cubic SnNiPd2 (Fm-3m) by MACE-MPA-0 (machine-learned potential) -> lowest optical phonon at the zone centre (negative if imaginary) 123.7 cm⁻¹